Calculated properties

According to r2SCAN+rVV10, CdIn4As4S [R3m] has a mean Bader basin volume V<sub>Bader</sub> of Cd of 22.5 Å^3, a mean Bader basin volume V<sub>Bader</sub> of In of 23.0 Å^3, a mean Bader basin volume V<sub>Bader</sub> of As of 32.6 Å^3 and a mean Bader basin volume V<sub>Bader</sub> of S of 30.8 Å^3. According to r²SCAN, ZnGa<sub>2</sub>Sn [#63] has an E<sub>form</sub> of 0.15 eV/atom. At the r²SCAN level, Sr<sub>2</sub>Ag<sub>2</sub>ZrS<sub>5</sub> [#12] shows an average on-site force constant of Ag of 47 N/m, an average on-site force constant of Sr of 72 N/m, an average on-site force constant of Zr of 134 N/m and an average on-site force constant of S of 99 N/m. According to r2SCAN + spin-orbit coupling, holes in CaC2-III [C2/m] has a thermoelectric power (TEP) at 900 K with doping of 1e+18 per cubic centimetre of 855 uV/K, a thermoelectric power (TEP) at 900 K with doping of 1e+19 per cubic centimetre of 656 uV/K, a thermoelectric power (TEP) at 900 K with doping of 1e+20 per cubic centimetre of 458 uV/K and a thermoelectric power (TEP) at 900 K with doping of 1e+21 per cubic centimetre of 260 uV/K. According to r²SCAN, monoclinic SrRuF6 [C2, No. 5] has a high-frequency edge of the phonon DOS of 669 cm-1, a highest zone-center longitudinal optical phonon frequency of 669 cm-1, an average phonon wavenumber of 271 cm-1, a first-moment Debye temperature of 519 K, a largest phonon band gap of 151 cm-1 and an energy of zero-point lattice vibrations of 50.3 meV atom⁻¹. According to r2SCAN with HSE06 band edges, a Pd<sub>2</sub>Si/Ga<sub>2</sub>AsP (110) Schottky contact (remark: this method failed a lab check: a barrier's change between two contacts on one III–V crystal; this method failed a lab check: a barrier's change between two nitrides or other such compounds on Si or Ge) has an n-SBH of 1.20 eV and a p-SBH of 0.606 eV. At the HSE level, Rb<sub>2</sub>NaTcF<sub>6</sub> [#139] shows a computed minimum direct band gap of 2.67 eV. According to r2SCAN+rVV10 with HSE06 band edges, monoclinic Pd<sub>7</sub>Se<sub>2</sub> (001) on zinc-blende AlSb (100) (remark: this method failed a lab check: a barrier's change between two metals on one substrate) has an n-SBH of 1.10 eV and a p-SBH of 0.452 eV.